First-principles data

[r2SCAN with spin–orbit coupling] YAuO3 (Pbcm), holes: absolute Seebeck coefficient S(T = 900 K) at doping level N = 1e+18 cm⁻³ = 814 μV K⁻¹, absolute Seebeck coefficient S(T = 900 K) at doping level N = 1e+19 cm⁻³ = 615 μV K⁻¹, absolute Seebeck coefficient S(T = 900 K) at doping level N = 1e+20 cm⁻³ = 417 μV K⁻¹, absolute Seebeck coefficient S(T = 900 K) at doping level N = 1e+21 cm⁻³ = 218 μV K⁻¹
[r2SCAN with spin–orbit coupling] monazite-type BiPO4 (P21/c, No. 14), holes: absolute Seebeck coefficient S(T = 900 K) at doping level N = 1e+18 cm⁻³ = 810 μV K⁻¹, absolute Seebeck coefficient S(T = 900 K) at doping level N = 1e+19 cm⁻³ = 612 μV K⁻¹, absolute Seebeck coefficient S(T = 900 K) at doping level N = 1e+20 cm⁻³ = 414 μV K⁻¹, absolute Seebeck coefficient S(T = 900 K) at doping level N = 1e+21 cm⁻³ = 222 μV K⁻¹
[HSE06 with spin–orbit coupling] ZnO (P63mc, No. 186), electrons: absolute Seebeck coefficient S(T = 900 K) at doping level N = 1e+18 cm⁻³ = -461 μV K⁻¹, absolute Seebeck coefficient S(T = 900 K) at doping level N = 1e+19 cm⁻³ = -268 μV K⁻¹, absolute Seebeck coefficient S(T = 900 K) at doping level N = 1e+20 cm⁻³ = -103 μV K⁻¹
[r2SCAN with spin–orbit coupling] TiRuIrGa (F-43m, No. 216), electrons (remark: The undoped crystal's own electrons and holes change the coefficient by 10 μV/K or more up to 10²⁰ per cm³ at 300 K, up to 10²⁰ at 600 K and up to 10²¹ at 900 K, and the second set's often at heavier doping and lower temperature too. Those values, of which some even have their sign reversed, hang on the gap, and on giving electrons and holes the same relaxation time. HSE06 gives these bands a gap of 0.52 eV): absolute Seebeck coefficient S(T = 900 K) at doping level N = 1e+18 cm⁻³ = 40 μV K⁻¹, absolute Seebeck coefficient S(T = 900 K) at doping level N = 1e+19 cm⁻³ = 35 μV K⁻¹, absolute Seebeck coefficient S(T = 900 K) at doping level N = 1e+20 cm⁻³ = -22 μV K⁻¹, absolute Seebeck coefficient S(T = 900 K) at doping level N = 1e+21 cm⁻³ = -181 μV K⁻¹
[r2SCAN with spin–orbit coupling] Bi2TeI (R-3m), holes (remark: The undoped crystal's own electrons and holes change the coefficient by 10 μV/K or more up to 10²⁰ per cm³ at 300 K, up to 10²⁰ at 600 K and up to 10²¹ at 900 K, and the second set's often at heavier doping and lower temperature too. Those values, of which some even have their sign reversed, hang on the overlap, and on giving electrons and holes the same relaxation time. r2SCAN can close a real gap. HSE06 gives these bands no gap): absolute Seebeck coefficient S(T = 900 K) at doping level N = 1e+20 cm⁻³ = 12 μV K⁻¹, absolute Seebeck coefficient S(T = 900 K) at doping level N = 1e+21 cm⁻³ = 48 μV K⁻¹
[r2SCAN with spin–orbit coupling] β-MgCl2 (P-3m1), holes: absolute Seebeck coefficient S(T = 900 K) at doping level N = 1e+18 cm⁻³ = 758 μV K⁻¹, absolute Seebeck coefficient S(T = 900 K) at doping level N = 1e+19 cm⁻³ = 560 μV K⁻¹, absolute Seebeck coefficient S(T = 900 K) at doping level N = 1e+20 cm⁻³ = 364 μV K⁻¹, absolute Seebeck coefficient S(T = 900 K) at doping level N = 1e+21 cm⁻³ = 183 μV K⁻¹
[r2SCAN with spin–orbit coupling] grossite (CaAl4O7), holes: absolute Seebeck coefficient S(T = 900 K) at doping level N = 1e+18 cm⁻³ = 734 μV K⁻¹, absolute Seebeck coefficient S(T = 900 K) at doping level N = 1e+19 cm⁻³ = 535 μV K⁻¹, absolute Seebeck coefficient S(T = 900 K) at doping level N = 1e+20 cm⁻³ = 336 μV K⁻¹, absolute Seebeck coefficient S(T = 900 K) at doping level N = 1e+21 cm⁻³ = 127 μV K⁻¹
[DFT-HSE06] HoPO4 (I41/amd), holes: absolute Seebeck coefficient S(T = 900 K) at doping level N = 1e+18 cm⁻³ = 869 μV K⁻¹, absolute Seebeck coefficient S(T = 900 K) at doping level N = 1e+19 cm⁻³ = 671 μV K⁻¹, absolute Seebeck coefficient S(T = 900 K) at doping level N = 1e+20 cm⁻³ = 473 μV K⁻¹, absolute Seebeck coefficient S(T = 900 K) at doping level N = 1e+21 cm⁻³ = 280 μV K⁻¹
[HSE06 with spin–orbit coupling] Sr2Zr3O8 (C2/m, No. 12), electrons: absolute Seebeck coefficient S(T = 900 K) at doping level N = 1e+18 cm⁻³ = -702 μV K⁻¹, absolute Seebeck coefficient S(T = 900 K) at doping level N = 1e+19 cm⁻³ = -504 μV K⁻¹, absolute Seebeck coefficient S(T = 900 K) at doping level N = 1e+20 cm⁻³ = -310 μV K⁻¹, absolute Seebeck coefficient S(T = 900 K) at doping level N = 1e+21 cm⁻³ = -143 μV K⁻¹
[r2SCAN with spin–orbit coupling] SrTi4(PO4)6 (R-3), electrons (remark: The electrons are so heavy that they may hop rather than move in bands, which the calculation assumes): absolute Seebeck coefficient S(T = 900 K) at doping level N = 1e+18 cm⁻³ = -888 μV K⁻¹, absolute Seebeck coefficient S(T = 900 K) at doping level N = 1e+19 cm⁻³ = -690 μV K⁻¹, absolute Seebeck coefficient S(T = 900 K) at doping level N = 1e+20 cm⁻³ = -491 μV K⁻¹, absolute Seebeck coefficient S(T = 900 K) at doping level N = 1e+21 cm⁻³ = -293 μV K⁻¹
[HSE06 with spin–orbit coupling] Ruddlesden-Popper Sr2TiO4 (I4/mmm, No. 139), holes: absolute Seebeck coefficient S(T = 900 K) at doping level N = 1e+18 cm⁻³ = 843 μV K⁻¹, absolute Seebeck coefficient S(T = 900 K) at doping level N = 1e+19 cm⁻³ = 645 μV K⁻¹, absolute Seebeck coefficient S(T = 900 K) at doping level N = 1e+20 cm⁻³ = 447 μV K⁻¹, absolute Seebeck coefficient S(T = 900 K) at doping level N = 1e+21 cm⁻³ = 256 μV K⁻¹
[HSE06 with spin–orbit coupling] C6H8O4Zn (P-1, No. 2), electrons: absolute Seebeck coefficient S(T = 900 K) at doping level N = 1e+18 cm⁻³ = -797 μV K⁻¹, absolute Seebeck coefficient S(T = 900 K) at doping level N = 1e+19 cm⁻³ = -599 μV K⁻¹, absolute Seebeck coefficient S(T = 900 K) at doping level N = 1e+20 cm⁻³ = -401 μV K⁻¹, absolute Seebeck coefficient S(T = 900 K) at doping level N = 1e+21 cm⁻³ = -205 μV K⁻¹
[HSE06 with spin–orbit coupling] BaP4Te2 (Pnma), holes: absolute Seebeck coefficient S(T = 900 K) at doping level N = 1e+18 cm⁻³ = 692 μV K⁻¹, absolute Seebeck coefficient S(T = 900 K) at doping level N = 1e+19 cm⁻³ = 494 μV K⁻¹, absolute Seebeck coefficient S(T = 900 K) at doping level N = 1e+20 cm⁻³ = 296 μV K⁻¹, absolute Seebeck coefficient S(T = 900 K) at doping level N = 1e+21 cm⁻³ = 103 μV K⁻¹
[r2SCAN with spin–orbit coupling] BiCdSe2I (C2/m), holes (remark: The undoped crystal's own electrons and holes change the coefficient by 10 μV/K or more up to 10¹⁸ per cm³ at 900 K, and the second set's often at heavier doping and lower temperature too. Those values hang on the gap, and on giving electrons and holes the same relaxation time. r2SCAN usually makes a gap too narrow. HSE06 gives these bands a gap of 1.58 eV): absolute Seebeck coefficient S(T = 900 K) at doping level N = 1e+18 cm⁻³ = 751 μV K⁻¹, absolute Seebeck coefficient S(T = 900 K) at doping level N = 1e+19 cm⁻³ = 592 μV K⁻¹, absolute Seebeck coefficient S(T = 900 K) at doping level N = 1e+20 cm⁻³ = 395 μV K⁻¹, absolute Seebeck coefficient S(T = 900 K) at doping level N = 1e+21 cm⁻³ = 206 μV K⁻¹
[r2SCAN with spin–orbit coupling] Mg2Zn3SeS4 (I-4m2, No. 119), holes: absolute Seebeck coefficient S(T = 900 K) at doping level N = 1e+18 cm⁻³ = 792 μV K⁻¹, absolute Seebeck coefficient S(T = 900 K) at doping level N = 1e+19 cm⁻³ = 594 μV K⁻¹, absolute Seebeck coefficient S(T = 900 K) at doping level N = 1e+20 cm⁻³ = 396 μV K⁻¹, absolute Seebeck coefficient S(T = 900 K) at doping level N = 1e+21 cm⁻³ = 204 μV K⁻¹
[r2SCAN with spin–orbit coupling] Ag2MgSnSe4 (I-42m, No. 121), electrons (remark: The undoped crystal's own electrons and holes change the coefficient by 10 μV/K or more up to 10¹⁸ per cm³ at 600 K and up to 10¹⁹ at 900 K, and the second set's often at heavier doping and lower temperature too. Those values hang on the gap, and on giving electrons and holes the same relaxation time. r2SCAN usually makes a gap too narrow. HSE06 gives these bands a gap of 0.97 eV): absolute Seebeck coefficient S(T = 900 K) at doping level N = 1e+18 cm⁻³ = -197 μV K⁻¹, absolute Seebeck coefficient S(T = 900 K) at doping level N = 1e+19 cm⁻³ = -190 μV K⁻¹, absolute Seebeck coefficient S(T = 900 K) at doping level N = 1e+20 cm⁻³ = -89 μV K⁻¹
[HSE06 with spin–orbit coupling] HfS2 (P63/mmc, No. 194), holes: absolute Seebeck coefficient S(T = 900 K) at doping level N = 1e+18 cm⁻³ = 728 μV K⁻¹, absolute Seebeck coefficient S(T = 900 K) at doping level N = 1e+19 cm⁻³ = 530 μV K⁻¹, absolute Seebeck coefficient S(T = 900 K) at doping level N = 1e+20 cm⁻³ = 332 μV K⁻¹, absolute Seebeck coefficient S(T = 900 K) at doping level N = 1e+21 cm⁻³ = 142 μV K⁻¹
[DFT-HSE06] CsNdS2 (R-3m, No. 166), holes: absolute Seebeck coefficient S(T = 900 K) at doping level N = 1e+18 cm⁻³ = 782 μV K⁻¹, absolute Seebeck coefficient S(T = 900 K) at doping level N = 1e+19 cm⁻³ = 584 μV K⁻¹, absolute Seebeck coefficient S(T = 900 K) at doping level N = 1e+20 cm⁻³ = 388 μV K⁻¹, absolute Seebeck coefficient S(T = 900 K) at doping level N = 1e+21 cm⁻³ = 207 μV K⁻¹
[r2SCAN with spin–orbit coupling] Sr3P14 (P21/c, No. 14), electrons: absolute Seebeck coefficient S(T = 900 K) at doping level N = 1e+18 cm⁻³ = -755 μV K⁻¹, absolute Seebeck coefficient S(T = 900 K) at doping level N = 1e+19 cm⁻³ = -557 μV K⁻¹, absolute Seebeck coefficient S(T = 900 K) at doping level N = 1e+20 cm⁻³ = -358 μV K⁻¹, absolute Seebeck coefficient S(T = 900 K) at doping level N = 1e+21 cm⁻³ = -162 μV K⁻¹
[r2SCAN with spin–orbit coupling] Ba3Zn3(TeO6)(PO4)2 (P321), electrons: absolute Seebeck coefficient S(T = 900 K) at doping level N = 1e+18 cm⁻³ = -555 μV K⁻¹, absolute Seebeck coefficient S(T = 900 K) at doping level N = 1e+19 cm⁻³ = -358 μV K⁻¹, absolute Seebeck coefficient S(T = 900 K) at doping level N = 1e+20 cm⁻³ = -172 μV K⁻¹, absolute Seebeck coefficient S(T = 900 K) at doping level N = 1e+21 cm⁻³ = -35 μV K⁻¹
[HSE06 with spin–orbit coupling] Ca2Nb2O7 (C2/m, No. 12), electrons: absolute Seebeck coefficient S(T = 900 K) at doping level N = 1e+18 cm⁻³ = -809 μV K⁻¹, absolute Seebeck coefficient S(T = 900 K) at doping level N = 1e+19 cm⁻³ = -611 μV K⁻¹, absolute Seebeck coefficient S(T = 900 K) at doping level N = 1e+20 cm⁻³ = -412 μV K⁻¹, absolute Seebeck coefficient S(T = 900 K) at doping level N = 1e+21 cm⁻³ = -212 μV K⁻¹
[HSE06 with spin–orbit coupling] Ag2HfTeO6 (R3, No. 146), electrons: absolute Seebeck coefficient S(T = 900 K) at doping level N = 1e+18 cm⁻³ = -514 μV K⁻¹, absolute Seebeck coefficient S(T = 900 K) at doping level N = 1e+19 cm⁻³ = -318 μV K⁻¹, absolute Seebeck coefficient S(T = 900 K) at doping level N = 1e+20 cm⁻³ = -141 μV K⁻¹
[HSE06 with spin–orbit coupling] AgSO3F (P21), holes: absolute Seebeck coefficient S(T = 900 K) at doping level N = 1e+18 cm⁻³ = 780 μV K⁻¹, absolute Seebeck coefficient S(T = 900 K) at doping level N = 1e+19 cm⁻³ = 582 μV K⁻¹, absolute Seebeck coefficient S(T = 900 K) at doping level N = 1e+20 cm⁻³ = 383 μV K⁻¹, absolute Seebeck coefficient S(T = 900 K) at doping level N = 1e+21 cm⁻³ = 182 μV K⁻¹
[r2SCAN with spin–orbit coupling] AgTaO3 (R-3c, No. 167), holes: absolute Seebeck coefficient S(T = 900 K) at doping level N = 1e+18 cm⁻³ = 886 μV K⁻¹, absolute Seebeck coefficient S(T = 900 K) at doping level N = 1e+19 cm⁻³ = 688 μV K⁻¹, absolute Seebeck coefficient S(T = 900 K) at doping level N = 1e+20 cm⁻³ = 490 μV K⁻¹, absolute Seebeck coefficient S(T = 900 K) at doping level N = 1e+21 cm⁻³ = 292 μV K⁻¹